{"compound": "Rb2HfOF4", "space_group": "P4/mmm", "method": "DFT-r2SCAN", "unit-cell volume (8 atoms) [Å³]": 161.8}
{"compound": "Al2SiS", "space_group": "I-42d", "method": "DFT-r2SCAN", "unit cell volume [Å³]": 346.4, "number of atoms in the cell": 16, "volume per atom [Å³]": 21.65}